DFT results

- zinc-blende indium(III) phosphide [F-43m], platinum at an interstitial site (Pt_i), growth conditions giving the lowest defect formation energy: r2SCAN+rVV10 with HSE06 band edges (remark: further charges may be stable) charge-state +2 formation energy (EF at the VB maximum) 2.22 eV, charge-state +1 formation energy (EF at the VB maximum) 2.33 eV, charge-state 0 formation energy (EF at the VB maximum) 2.79 eV